| Formula | Symmetry | Functional | Result |
|---|---|---|---|
| Mo3K2Te4 | #221 | DFT (r2SCAN) | G-modulus 7 GPa; Young modulus 19 GPa |
| Ce2Lu10Pt3Al2Sn7O42 | P-3m1 | DFT (r2SCAN) | G-modulus 102 GPa; Young modulus 262 GPa |
| lithium iron(III) pyrophosphate | #4 | r2SCAN+U | G-modulus 47.1 GPa; Young modulus 115 GPa; Poisson's ratio (μ) 0.22; volumetric mass density 3.04 g/cm^3; bulk modulus B 60.5 GPa; elastic anisotropy index Aᵁ 0.69 |
| AlGaPt2Sr | #119 | DFT (r2SCAN) | G-modulus 29.4 GPa; Young modulus 80.2 GPa; Poisson's ratio (μ) 0.37; volumetric mass density 9.58 g/cm^3; bulk modulus B 99.2 GPa; elastic anisotropy index Aᵁ 0.38 |
| Zn5Cu2Sr | #71 | DFT (r2SCAN) | G-modulus 25.1 GPa; Young modulus 66.6 GPa; Poisson's ratio (μ) 0.33; volumetric mass density 6.51 g/cm^3; bulk modulus B 64.0 GPa; elastic anisotropy index Aᵁ 0.49 |
| MnCo3Na3O8 | #166 | r2SCAN+U | G-modulus 84 GPa; Young modulus 208 GPa |
| Rh4Ga2FeMnO12 | #1 | r2SCAN+U | G-modulus 82 GPa; Young modulus 220 GPa |
| Cu2Mg2SrGe2 | #166 | DFT (r2SCAN) | G-modulus 45.5 GPa; Young modulus 110 GPa; Poisson's ratio (μ) 0.21; volumetric mass density 4.95 g/cm^3; bulk modulus B 61.1 GPa; elastic anisotropy index Aᵁ 0.57 |
| Pd2NiTe2 | #72 | r2SCAN+rVV10 | G-modulus 28 GPa; Young modulus 78 GPa |
| InPd4Sc5 | #123 | DFT (r2SCAN) | G-modulus 39.1 GPa; Young modulus 104 GPa; Poisson's ratio (μ) 0.34; volumetric mass density 6.77 g/cm^3; bulk modulus B 106 GPa; elastic anisotropy index Aᵁ 0.30 |
| L12 HfPt3 | Pm-3m | DFT (r2SCAN) | G-modulus 119 GPa; Young modulus 309 GPa |
| Pt2YBaP2 | #164 | DFT (r2SCAN) | G-modulus 45.3 GPa; Young modulus 119 GPa; Poisson's ratio (μ) 0.31; volumetric mass density 8.72 g/cm^3; bulk modulus B 103 GPa; elastic anisotropy index Aᵁ 0.35 |
| YPt5Si | P4/mmm | DFT (r2SCAN) | G-modulus 76.5 GPa; Young modulus 204 GPa; Poisson's ratio (μ) 0.33; volumetric mass density 15.7 g/cm^3; bulk modulus B 203 GPa; elastic anisotropy index Aᵁ 0.57 |
| InIr4Se8 | F-43m | DFT (r2SCAN) | G-modulus 22.2 GPa; Young modulus 60.5 GPa; Poisson's ratio (μ) 0.36; volumetric mass density 8.38 g/cm^3; bulk modulus B 72.9 GPa; elastic anisotropy index Aᵁ 0.44 |
| Cu7Ni | #225 | DFT (r2SCAN) | G-modulus 62.8 GPa; Young modulus 168 GPa; Poisson's ratio (μ) 0.34; volumetric mass density 9.27 g/cm^3; bulk modulus B 172 GPa; elastic anisotropy index Aᵁ 1.9 |
| PdMo4Nb5 | #123 | DFT (r2SCAN) | G-modulus 63.8 GPa; Young modulus 174 GPa; Poisson's ratio (μ) 0.37; volumetric mass density 9.48 g/cm^3; bulk modulus B 215 GPa; elastic anisotropy index Aᵁ 0.67 |
| AlWRu2 | #123 | DFT (r2SCAN) | G-modulus 137 GPa; Young modulus 351 GPa; Poisson's ratio (μ) 0.29; volumetric mass density 12.3 g/cm^3; bulk modulus B 273 GPa; elastic anisotropy index Aᵁ 0.44 |
| Pt3Nd7 | #186 | DFT (r2SCAN) | G-modulus 16.6 GPa; Young modulus 45.3 GPa; Poisson's ratio (μ) 0.36; volumetric mass density 9.14 g/cm^3; bulk modulus B 54.9 GPa; elastic anisotropy index Aᵁ 0.08 |
| Rh2Al5 | P63/mmc | DFT (r2SCAN) | G-modulus 85.5 GPa; Young modulus 214 GPa |
| Sn2Pd3S2 | #166 | r2SCAN+rVV10 | G-modulus 28 GPa; Young modulus 76 GPa |
| VTiP2 | #164 | DFT (r2SCAN) | G-modulus 89.6 GPa; Young modulus 217 GPa; Poisson's ratio (μ) 0.21; volumetric mass density 4.41 g/cm^3; bulk modulus B 121 GPa; elastic anisotropy index Aᵁ 1.3 |
| HfTe | Pnma | DFT (r2SCAN) | G-modulus 53.8 GPa; Young modulus 136 GPa; Poisson's ratio (μ) 0.27; volumetric mass density 10.6 g/cm^3; bulk modulus B 97.2 GPa; elastic anisotropy index Aᵁ 0.79 |
| ZnAg4Mg2 | #65 | DFT (r2SCAN) | G-modulus 27.4 GPa; Young modulus 73.2 GPa; Poisson's ratio (μ) 0.34; volumetric mass density 7.00 g/cm^3; bulk modulus B 74.7 GPa; elastic anisotropy index Aᵁ 1.0 |
| TiHf5 | #189 | DFT (r2SCAN) | G-modulus 58.0 GPa; Young modulus 148 GPa; Poisson's ratio (μ) 0.28; volumetric mass density 12.1 g/cm^3; bulk modulus B 110 GPa; elastic anisotropy index Aᵁ 0.01 |